- TaNiGe [Pnma]: DFT-PBEsol unit cell volume (Z = 4) 166.1 Å³, volume per atom 13.84 Å³
- AgReCl6 [C2/m]: r2SCAN+rVV10 unit cell volume 388.2 Å³, number of atoms in the cell 16
- VCr [C2/c]: DFT-r2SCAN unit cell volume 97.45 Å³, number of atoms in the cell 8
- Ca3Zn2Si4 [C2/m]: MACE-MPA-0 (machine-learned potential) unit cell volume 378.1 Å³, number of atoms in the cell 18